Computed values

Crystal, Space group, Theory, Remark, Result
SnH2I2, "C2/m, monoclinic", r²SCAN+rVV10, -, unit cell volume 642.0 Å³; number of atoms in the cell 20; volume per atom 32.10 Å³
SrMg5Ge3, "P4/nmm, tetragonal", DFT (r2SCAN), -, unit cell volume 414.7 Å³; number of atoms in the cell 18; volume per atom 23.04 Å³
Ru3PtAl4, R-3m, DFT (r2SCAN), -, unit cell volume (hexagonal axes) 320.9 Å³; number of atoms in the cell 24
OsRuFe2P8, C2/m, SevenNet-0 (machine-learned potential), -, unit cell volume (Z = 2) 332.2 Å³
NiZn5O6, "P3m1, trigonal", DFT (PBEsol), -, cell volume (Z = 1) 140.6 Å³
Ti2SiGe, Pmma, DFT (PBEsol), -, unit cell volume 135.5 Å³; number of formula units Z 2
Rb2PbCl6, "Fm-3m, cubic", PBEsol+SOC, -, cell volume V 1062 Å³; number of atoms in the cell 36
Fe2ZnSn4, "R-3m, rhombohedral", DFT (r2SCAN), not the ground state, volume of the conventional unit cell (hexagonal axes) 435.9 Å³; number of atoms in the cell 21; volume per atom 20.75 Å³
Ni3Fe, "Fm-3m, cubic", DFT (r2SCAN), -, volume of the unit cell (16 atoms) 174.3 Å³
MgCuAlTe3, "Cm, monoclinic", N12, -, unit cell volume 346.3 Å³; number of formula units Z 2
L12 ZrIr3, "Pm-3m, cubic", DFT (r2SCAN), -, unit cell volume 61.88 Å³; number of formula units Z 1
Cr(BF4)2, C2/m, r²SCAN+U+rVV10, -, conventional cell volume (22 atoms) 249.7 Å³
CaAgSeCl, "R-3m, rhombohedral", optB88-vdW, doubtful: it relaxed to a cell whose proportions differ from the given one's by over 8%, "volume of the unit cell (hexagonal axes, 24 atoms) 577.4 Å³; volume per atom 24.06 Å³"
Pt5Ga3, Cmmm, MACE-MPA-0 (machine-learned potential), -, unit cell volume 242.8 Å³; number of formula units Z 2
MgCd7O8, Cm, hybrid DFT (HSE06), -, volume of the unit cell 501.8 Å³; number of formula units Z 2; volume per atom 15.68 Å³
Sr2AgBi, Fm-3m, DFT (r2SCAN), -, cell volume V (16 atoms) 518.7 Å³; volume per atom 32.42 Å³
WMoSe3S, "P-6m2, hexagonal", hybrid DFT (HSE06), -, conventional cell volume 268.2 Å³; number of formula units Z 2; volume per atom 22.35 Å³
KAuBr2, "I4/mcm, tetragonal", r²SCAN+rVV10, -, cell volume (16 atoms) 492.2 Å³; volume per atom 30.76 Å³
Ba2PbAs2, "Cmc21, orthorhombic", PET-OMat-S (machine-learned potential), -, unit-cell volume (20 atoms) 704.2 Å³
CaNiSb2, "P4/nmm, tetragonal", SevenNet-0 (machine-learned potential), -, unit cell volume 187.0 Å³; number of atoms in the cell 8
FrCsAgInCl6, F-43m, r²SCAN+rVV10+SOC, -, cell volume V (40 atoms) 1141 Å³; volume per atom 28.53 Å³
Sr3TaN3, "Cmcm, orthorhombic", hybrid DFT (HSE06), -, cell volume V (28 atoms) 562.6 Å³; volume per atom 20.09 Å³
zinc-blende CdTe, F-43m, DFT (PBEsol), -, unit cell volume 274.9 Å³; number of atoms in the cell 8; volume per atom 34.37 Å³
CsAsO2, "Pc, monoclinic", DFT (r2SCAN), -, unit cell volume 183.6 Å³; number of formula units Z 2; volume per atom 22.95 Å³
AmCo2, "I41/amd, tetragonal", DFT (r2SCAN), -, unit cell volume 189.6 Å³; number of formula units Z 4
HfNiPdSn, "F-43m, cubic", BEEF-vdW, -, conventional cell volume (Z = 4) 272.5 Å³
Cs3KCl4, "Im-3m, cubic", DFT (r2SCAN), -, volume of the unit cell 540.7 Å³; number of atoms in the cell 16
Ba3SrTa2O9, "P-3m1, trigonal", MN15, -, cell volume V 229.8 Å³; number of formula units Z 1
cubic perovskite CsCaCl3, "Pm-3m, cubic", DFT (LDA), -, unit cell volume (Z = 1) 145.9 Å³
antiperovskite Ti3InC, Pm-3m, DFT (r2SCAN), -, volume of the unit cell 76.03 Å³; number of atoms in the cell 5; volume per atom 15.21 Å³
Ge5Sn, P3m1, GFN1-xTB (tight binding), -, unit-cell volume 153.5 Å³; number of atoms in the cell 6; volume per atom 25.58 Å³
AuGaGeTe4, "Aem2, orthorhombic", DFT (PBE), -, volume of the conventional unit cell (28 atoms) 898.5 Å³